Calculated properties

crystal & space group & method & remark & energy of mixing from Cd2SSe and Zn2SSe in the Cm structure [meV/atom] \\
\hline
monoclinic ordered Zn₀.₇₅Cd₀.₂₅S₀.₅Se₀.₅ & Cm, No. 8 & optB86b-vdW & doubtful: it includes the strain energy of another functional's geometry & 8.427 \\